Crystal	Space group	Functional	Remark	Result
SrPtGe3	I4mm	r2SCAN+SOC	-	unit cell volume 205.6 Å³; number of atoms in the cell 10
AcZnPuO$_{6}$	P312	r2SCAN	-	cell volume (9 atoms) 135.8 Å³
Na3Li3As2	P3m1	RPBE	-	cell volume V 178.0 Å³; number of formula units Z 1
W2TeCl5	C2/m	r2SCAN+rVV10	-	unit cell volume 817.9 Å³; number of formula units Z 4
NaCl-type tin monophosphide	-	SCAN	-	cell volume V 171.3 Å³; number of atoms in the cell 8
Ta$_{3}$HfC$_{4}$	I4/mmm	r2SCAN	-	volume of the conventional unit cell (Z = 2) 182.2 Å³; volume per atom 11.39 Å³
InGaO2	R3m	PET-OMAD-S (machine-learned potential)	-	unit cell volume (hexagonal axes) 200.5 Å³; number of formula units Z 3
NaMgNiH6	F-43m	r2SCAN	-	cell volume V (Z = 4) 281.5 Å³
La$_{2}$Ir$_{3}$GaSi$_{4}$	P$\bar{4}$m2	PET-MAD-S 1.6 (machine-learned potential)	-	unit-cell volume 179.3 Å³; number of formula units Z 1; volume per atom 17.93 Å³
Sr$_{2}$CuIn$_{3}$	Cm	r2SCAN+rVV10	-	volume of the conventional unit cell (Z = 2) 323.5 Å³; volume per atom 26.96 Å³
Zr$_{4}$SeS$_{3}$	P$\bar{6}$m2	r2SCAN	-	conventional cell volume 147.5 Å³; number of formula units Z 1
YAuPb	P6$_{3}$/mmc	rev-vdW-DF2	doubtful: it relaxed to a cell whose proportions differ from the given one's by over 8%	conventional cell volume 144.1 Å³; number of atoms in the cell 6
cubic perovskite cesium strontium fluoride	-	r2SCAN	-	volume of the unit cell (Z = 1) 108.0 Å³
TaPt$_{2}$Se$_{4}$STe	Cm	PBEsol	-	unit-cell volume (18 atoms) 385.1 Å³
ScW$_{2}$N$_{4}$	Pnnm	r2SCAN	-	unit cell volume (14 atoms) 158.8 Å³; volume per atom 11.34 Å³
Pb$_{3}$SSe$_{2}$	C2/c	r2SCAN+rVV10	-	unit-cell volume (Z = 4) 672.8 Å³
SeICl3	I-43m	r2SCAN+D4	-	cell volume V (Z = 8) 1370 Å³
ζ-Cu$_{10}$Sn$_{3}$	P6$_{3}$/m	PBEsol	-	cell volume 355.2 Å³; number of atoms in the cell 26
YScIn$_{2}$N$_{4}$	P2/m	r2SCAN	-	cell volume V 102.9 Å³; number of formula units Z 1
BaPd2InSn	P4/nmm	r2SCAN	-	conventional cell volume (10 atoms) 246.2 Å³
C$_{12}$H$_{4}$I$_{4}$O$_{2}$S$_{4}$	P$\bar{1}$	r2SCAN+rVV10+SOC	-	unit-cell volume 431.8 Å³; number of formula units Z 1
triiron aluminide	Pm$\bar{3}$n	r2SCAN	-	unit-cell volume (Z = 2) 98.32 Å³
lead hafnate	Pbam	revPBE+D3	-	cell volume (40 atoms) 566.4 Å³
hafnium tritelluride	P2$_{1}$/m	r2SCAN+D3(BJ)	-	unit-cell volume 231.6 Å³; number of formula units Z 2; volume per atom 28.96 Å³